Computed values

formula, symmetry, method, result
Ni2CeBa3O8, "P-3m1, No. 164", r2SCAN+U, m*_DOS (electrons) 4.0 mₑ; 300 K effective density of conduction-band states N_C 2e+20 per cm³; CB1–CB2 separation within the CBM spin channel 0.47 eV; hole eff. mass 6.5 mₑ; hole DOS effective mass 6.6 mₑ; N_v at 300 K 4.2e+20 per cm³
PaCs2I5Cl, "I4mm, No. 107", r2SCAN+rVV10, m*_DOS (electrons) 16 mₑ; 300 K effective density of conduction-band states N_C 1.6e+21 per cm³; CB1–CB2 separation within the CBM spin channel 0.00 eV; hole DOS effective mass 20 mₑ; N_v at 300 K 2.3e+21 per cm³; energy separation to the next valence band of the same spin 1.49 eV